Crystal, Symmetry, Method, Remark, Result
Tc2Al, I4/mmm, MS2, -, volume of the conventional unit cell 82.54 Å³; number of atoms in the cell 6; volume per atom 13.76 Å³
MgCd3S2Te2, P3m1, HSE06, -, volume of the conventional unit cell (8 atoms) 237.3 Å³; volume per atom 29.67 Å³
ZnGaAl, F-43m, HISS, -, volume of the conventional unit cell 213.6 Å³; number of formula units Z 4
TaNb5N6, Pmm2, MACE-MPA-0 (machine-learned potential), -, volume of the conventional unit cell (12 atoms) 131.0 Å³
Zr8Fe3Ni, P422, EAM (force field), doubtful: it relaxed to a cell whose proportions differ from the given one's by over 8%, volume of the conventional unit cell 215.8 Å³; number of atoms in the cell 12
Y6N5F, C2/m, r²SCAN, -, volume of the conventional unit cell (24 atoms) 353.0 Å³
Janus SnSSe, -, optB88-vdW, -, volume of the conventional unit cell 76.38 Å³; number of formula units Z 1
Fe2O3, P1, r2SCAN+U, -, volume of the conventional unit cell 220.2 Å³; number of atoms in the cell 20